First-principles data

| formula | symmetry | theory | result | lab value |
|---|---|---|---|---|
| tetragonal Sr₄Zn | I4/mmm | the RPA on formation and cohesion (on r²SCAN's orbitals) | cohesive energy by the RPA 1.50 eV per atom; formation energy by the RPA -0.051 eV per atom | - |
| Ti3Zn2 | I4/mmm | the RPA on formation and cohesion (on r²SCAN's orbitals) | cohesive energy by the RPA 3.36 eV per atom | - |
| tetragonal FeAlSi | I4mm | the RPA on formation and cohesion (on r²SCAN's orbitals) | cohesive energy by the RPA 4.17 eV per atom; formation energy by the RPA -0.202 eV per atom | - |
| Sc3S4 | C2/m | the RPA on formation and cohesion (on r²SCAN's orbitals) | cohesive energy by the RPA 5.42 eV per atom; formation energy by the RPA -2.17 eV per atom | - |
| rhombohedral InMoF₆ | R-3 | the RPA on formation and cohesion (on r²SCAN's orbitals) | cohesive energy by the RPA 4.15 eV per atom | - |
| hexagonal Ti₂SiN | P6₃/mmc | the RPA on formation and cohesion (on r²SCAN's orbitals) | cohesive energy by the RPA 5.80 eV per atom | - |
| murashkoite (iron monophosphide) | - | the RPA on formation and cohesion (on r²SCAN's orbitals) | cohesive energy by the RPA 4.24 eV per atom; formation energy by the RPA -0.46 eV per atom | formation enthalpy = -29 kcal/mol (298 K) |